crystal; symmetry; functional; average volume per atom [Å³ per atom]
Pt2Ge3; Pnma; DFT (r2SCAN); 17.6